First-principles data

BP3N6 (space group P21/c), at 300 K | r²SCAN | heat-carrier mean free path (median): 400 nm | median group speed of heat-conducting phonon modes: 6.0 km s⁻¹ | thermal-conductivity-weighted median phonon lifetime: 56 ps
Mg2NbB6 (space group P6/mmm) | r²SCAN | shear elastic modulus: 190 GPa | E: 433 GPa | ν: 0.14 | mass per unit volume: 4.09 g/cm³ | bulk modulus: 198 GPa | elastic anisotropy index Aᵁ: 0.20